HSE gives Re3Ge (space group Pm-3n) a unit-cell volume of 116.1 Å³ and a number of formula units Z of 2.

r²SCAN predicts that ScNiIn2 (space group Cmcm) has a unit-cell volume (16 atoms) of 303.5 Å³ and a volume per atom of 18.97 Å³.

MACE-MPA-0 (machine-learned potential) gives SbAl₅PAs₅ (space group Cm, monoclinic) a unit-cell volume (Z = 2) of 569.9 Å³ and a volume per atom of 23.75 Å³.

r²SCAN predicts that Na3LiTi4Ir4Sn4 (space group P-43m) has a unit-cell volume of 262.8 Å³ and a number of formula units Z of 1.